Calculated properties

AgPdZn₆ in P6̄m2 | r2SCAN | states at the Fermi level 0.26 per eV per atom